Compound	Symmetry	Method	Remark	Result
orthorhombic Co₃Zn₂B₂	Cmmm	MACE-MPA-0 (machine-learned potential)	-	unit cell volume (14 atoms) 139.7 Å³
orthorhombic Hf₃Zr₆N	Cmc2₁	r²SCAN+SOC	-	unit cell volume (Z = 4) 846.1 Å³; volume per atom 21.15 Å³
triclinic TaV₃Cu₂	P1	PET-OMAD-S (machine-learned potential)	-	unit cell volume (Z = 1) 79.66 Å³
tetragonal BaPd₂Si₂	P4/nmm	r2SCAN	-	unit cell volume 208.8 Å³; number of formula units Z 2
hexagonal Mn₇AsP₃	P6̄m2	PBEsol	-	unit cell volume 130.5 Å³; number of formula units Z 1
trigonal NaScS₂	P3̄m1	r2SCAN	-	unit cell volume 81.37 Å³; number of formula units Z 1
orthorhombic ordered In₀.₅Ga₀.₅N	Pmn2₁	revPBE	-	unit cell volume (8 atoms) 113.4 Å³
cubic Cu₂₄Al₇Sn	Fm3̄m	r2SCAN	-	unit cell volume 1578 Å³; number of atoms in the cell 128; volume per atom 12.33 Å³
EuCuGa2	Cmcm	PBEsol	-	unit cell volume 299.9 Å³; number of atoms in the cell 16
orthorhombic Nb₂WTaO₈	Pmmm	PET-OMat-S (machine-learned potential)	doubtful: it relaxed to a cell whose proportions differ from the given one's by over 8%	unit cell volume (12 atoms) 148.8 Å³
luzonite-type InGa₃N₄	-	HSE06	-	unit cell volume 98.56 Å³; number of formula units Z 1
TiO₂(H)	-	PBEsol	-	unit cell volume (Z = 8) 305.3 Å³; volume per atom 12.72 Å³
rhombohedral CaMgTe₂	R3̄m	r2SCAN	-	unit cell volume (hexagonal axes) 351.8 Å³; number of atoms in the cell 12; volume per atom 29.32 Å³
WSe3	P21/c	PBEsol	-	unit cell volume 360.4 Å³; number of formula units Z 4
monoclinic CsRb₂Cr₃Se₆	Cm	PET-OMat-S (machine-learned potential)	-	unit cell volume (24 atoms) 621.0 Å³
cubic Co₂IrSi	F4̄3m	r2SCAN	-	unit cell volume 190.4 Å³; number of atoms in the cell 16
triclinic HgInF₆	P1̄	r2SCAN	-	unit cell volume 119.0 Å³; number of formula units Z 1; volume per atom 14.88 Å³
hexagonal KZnAs	P6₃mc	PET-OMat-S (machine-learned potential)	-	unit cell volume 180.0 Å³; number of formula units Z 2
orthorhombic SrAu₂SiSe₄	I222	HSE06	-	unit cell volume 439.1 Å³; number of atoms in the cell 16; volume per atom 27.45 Å³
tetragonal CSi₂	I4̄m2	PET-OMAD-S (machine-learned potential)	-	unit cell volume 155.0 Å³; number of formula units Z 4
orthorhombic Pt₃Ag₅	Cmmm	PBEsol	-	unit cell volume 254.4 Å³; number of atoms in the cell 16
tetragonal RhTaO₄	I4₁md	r2SCAN	-	unit cell volume 270.4 Å³; number of formula units Z 4
Zr6Cr3IrPt2	Cmmm	PBEsol	doubtful: it relaxed to a cell whose proportions differ from the given one's by over 8%	unit cell volume 408.8 Å³; number of formula units Z 2
trigonal Mn₂ScO₆	P3̄1m	r2SCAN	-	unit cell volume 91.44 Å³; number of formula units Z 1; volume per atom 10.16 Å³